r2SCAN+rVV10 gives Ba2Sr2As2O in I4/mmm a bulk/shear modulus ratio of 1.56, a compressional wave velocity of 4.27 km s⁻¹, a shear-wave speed cs of 2.51 km s⁻¹, a Debye-averaged speed of sound of 2.78 km s⁻¹, a TD of 268 K and a κph,min of 0.54 W/m·K. DFT (r2SCAN) gives trigonal SrB12H12 in P31c, No. 159 a bulk/shear modulus ratio of 1.78, a compressional wave velocity of 4.94 km s⁻¹, a shear-wave speed cs of 2.80 km s⁻¹, a Debye-averaged speed of sound of 3.12 km s⁻¹, a TD of 434 K and a κph,min of 1.3 W/m·K.